First-principles data

crystal & symmetry & system & method & remark & result \\
\hline
GaAs & - & antisite gallium on the arsenic sublattice & HSE06 & - & E(0/+1) - E$_{VBM}$ 0.20 eV; E$_{CBM}$ - E(0/+1) 1.15 eV; E(-1/0) - E$_{VBM}$ 0.44 eV; E$_{CBM}$ - E(-1/0) 0.91 eV; E(-2/-1) - E$_{VBM}$ 0.71 eV; E$_{CBM}$ - E(-2/-1) 0.63 eV \\
β-GaS & #194 & vacancy on the gallium sublattice & r2SCAN+rVV10 with HSE06 band edges & further charges may be stable & E(-1/0) - E$_{VBM}$ 0.32 eV; E$_{CBM}$ - E(-1/0) 2.01 eV; E(-3/-1) - E$_{VBM}$ 2.30 eV; E$_{CBM}$ - E(-3/-1) 0.03 eV \\
rhombohedral SrLi$_{4}$P$_{2}$ & #166 & antisite lithium on the strontium sublattice & HSE06 & - & E(-1/0) - E$_{VBM}$ 0.04 eV; E$_{CBM}$ - E(-1/0) 1.61 eV \\
triclinic V$_{2}$Bi$_{4}$O$_{11}$ & #2 & substitutional silicon impurity at the vanadium site & r2SCAN with HSE06 band edges & further charges may be stable & E(-1/0) - E$_{VBM}$ 0.75 eV; E$_{CBM}$ - E(-1/0) 2.55 eV \\
NaBa3TaO6 & R-3c & Ti on Ta's site & HSE06 & - & E(-1/+1) - E$_{VBM}$ 1.21 eV; E$_{CBM}$ - E(-1/+1) 3.71 eV \\
c-BN & - & complex of a substitutional carbon impurity at the nitrogen site and a substitutional carbon impurity at the nitrogen site & HSE06 & - & E(0/+1) - E$_{VBM}$ 0.09 eV; E$_{CBM}$ - E(0/+1) 5.70 eV; E(-1/0) - E$_{VBM}$ 1.67 eV; E$_{CBM}$ - E(-1/0) 4.12 eV; E(-2/-1) - E$_{VBM}$ 2.45 eV; E$_{CBM}$ - E(-2/-1) 3.34 eV \\
diamond cubic Si & Fd-3m & As on Si's site next to S on Si's site & HSE06 & - & E(0/+1) - E$_{VBM}$ 1.06 eV; E$_{CBM}$ - E(0/+1) 0.08 eV \\
CoSbS3 & Pnma & Co vacancy & r2SCAN with HSE06 band edges & further charges may be stable & E(0/+2) - E$_{VBM}$ 0.16 eV; E$_{CBM}$ - E(0/+2) 0.90 eV; E(-1/0) - E$_{VBM}$ 0.36 eV; E$_{CBM}$ - E(-1/0) 0.70 eV; E(-3/-1) - E$_{VBM}$ 0.66 eV; E$_{CBM}$ - E(-3/-1) 0.40 eV \\
rutile SnO2 & P42/mnm & F on O's site next to N on O's site & PBE0 & F_O–N_O(+6) can rearrange into a lower defect; F_O–N_O(+6) may not be converged; F_O–N_O(+5) may not be converged; the host may rearrange around F_O–N_O(+5); the host may rearrange around F_O–N_O(+6) & E(+5/+6) - E$_{VBM}$ 0.57 eV \\
monoclinic ZnMg$_{2}$S$_{3}$ & #9 & vacancy on the zinc sublattice & r2SCAN with HSE06 band edges & further charges may be stable & E(-1/+2) - E$_{VBM}$ 0.96 eV; E$_{CBM}$ - E(-1/+2) 3.13 eV; E(-2/-1) - E$_{VBM}$ 2.15 eV; E$_{CBM}$ - E(-2/-1) 1.95 eV \\
cubic AlGa$_{3}$Sb$_{4}$ & #215 & substitutional oxygen impurity at the antimony site & r2SCAN+rVV10 with HSE06 band edges & further charges may be stable & E(-1/+1) - E$_{VBM}$ 0.42 eV; E$_{CBM}$ - E(-1/+1) 0.64 eV \\
hexagonal CuY$_{3}$SiS$_{7}$ & #173 & vacancy on the silicon sublattice & r2SCAN with HSE06 band edges & further charges may be stable & E(+1/+2) - E$_{VBM}$ 0.90 eV; E$_{CBM}$ - E(+1/+2) 1.85 eV; E(0/+1) - E$_{VBM}$ 1.01 eV; E$_{CBM}$ - E(0/+1) 1.74 eV; E(-2/0) - E$_{VBM}$ 1.33 eV; E$_{CBM}$ - E(-2/0) 1.42 eV \\
T-YTaO4 & I41/a & Zr on Y's site & r2SCAN with HSE06 band edges & - & E(0/+1) - E$_{VBM}$ 5.20 eV; E$_{CBM}$ - E(0/+1) 0.85 eV \\
rhombohedral Y$_{6}$SeO$_{12}$ & #148 & substitutional sulfur impurity at the oxygen site, site 18f at 0.04 0.18 0.89 & HSE06 & - & E(+2/+3) - E$_{VBM}$ 0.30 eV; E$_{CBM}$ - E(+2/+3) 3.62 eV; E(0/+2) - E$_{VBM}$ 1.58 eV; E$_{CBM}$ - E(0/+2) 2.34 eV \\
monoclinic HfO$_{2}$ & - & molybdenum interstitial & DD-RSH-CAM & further charges may be stable & E(+5/+6) - E$_{VBM}$ 0.85 eV; E$_{CBM}$ - E(+5/+6) 6.02 eV; E(+4/+5) - E$_{VBM}$ 1.76 eV; E$_{CBM}$ - E(+4/+5) 5.11 eV; E(+3/+4) - E$_{VBM}$ 2.64 eV; E$_{CBM}$ - E(+3/+4) 4.23 eV \\
orthorhombic Be$_{2}$ZnS$_{3}$ & #43 & antisite sulfur on the zinc sublattice & r2SCAN with HSE06 band edges & - & E(-2/-1) - E$_{VBM}$ 2.40 eV; E$_{CBM}$ - E(-2/-1) 1.70 eV \\
baddeleyite (ZrO$_{2}$) & - & complex of a substitutional chlorine impurity at the oxygen site and a hydrogen interstitial & r2SCAN & at or just beyond a band edge in HSE06 & E(-2/-1) - E$_{VBM}$ 4.32 eV \\
monoclinic ZnGaInO$_{4}$ & #10 & complex of a substitutional nitrogen impurity at the oxygen site and a fluorine interstitial, an ordered alloy & HSE06 & N_O–F_i(+1) can rearrange into a lower defect; the host may rearrange around N_O–F_i(+1); N_O–F_i(0) can rearrange into a lower defect; the host may rearrange around N_O–F_i(0); N_O–F_i can rearrange into a lower defect & E(0/+1) - E$_{VBM}$ 1.84 eV; E$_{CBM}$ - E(0/+1) 1.14 eV \\
RuAsSe & P21 & Se vacancy, site 2a at 0.35 0.88 0.88 & r2SCAN with HSE06 band edges & further charges may be stable & E(-1/0) - E$_{VBM}$ 1.25 eV; E$_{CBM}$ - E(-1/0) 0.44 eV; E(-2/-1) - E$_{VBM}$ 1.29 eV; E$_{CBM}$ - E(-2/-1) 0.40 eV \\
monoclinic IrP$_{2}$ & #14 & vacancy on the phosphorus sublattice, site 4e at 0.34 0.62 0.13 & r2SCAN with HSE06 band edges & further charges may be stable & E(0/+1) - E$_{VBM}$ 0.66 eV; E$_{CBM}$ - E(0/+1) 0.51 eV; E(-1/0) - E$_{VBM}$ 0.91 eV; E$_{CBM}$ - E(-1/0) 0.25 eV \\
orthorhombic PtGeSe & #29 & substitutional chlorine impurity at the selenium site & r2SCAN with HSE06 band edges & further charges may be stable & E(0/+1) - E$_{VBM}$ 0.85 eV; E$_{CBM}$ - E(0/+1) 0.01 eV \\
tetragonal BeCN$_{2}$ & #122 & interstitial nitrogen & HSE06 & - & E(0/+1) - E$_{VBM}$ 1.64 eV; E$_{CBM}$ - E(0/+1) 4.16 eV; E(-1/0) - E$_{VBM}$ 1.98 eV; E$_{CBM}$ - E(-1/0) 3.83 eV; E(-2/-1) - E$_{VBM}$ 4.33 eV; E$_{CBM}$ - E(-2/-1) 1.48 eV \\
scheelite-type HfGeO$_{4}$ & - & interstitial oxygen & HSE06 & - & E(+1/+2) - E$_{VBM}$ 0.84 eV; E$_{CBM}$ - E(+1/+2) 5.40 eV; E(0/+1) - E$_{VBM}$ 0.96 eV; E$_{CBM}$ - E(0/+1) 5.28 eV; E(-2/0) - E$_{VBM}$ 3.04 eV; E$_{CBM}$ - E(-2/0) 3.20 eV \\
monoclinic Sr$_{2}$Sb$_{2}$O$_{2}$Se$_{3}$ & #12 & substitutional neodymium impurity at the strontium site & r2SCAN with HSE06 band edges & By its imaginary polar vibration the perfect crystal would distort at 0 K, and these numbers are for the undistorted form; 4f levels left out & E(-1/+1) - E$_{VBM}$ 0.86 eV; E$_{CBM}$ - E(-1/+1) 0.30 eV \\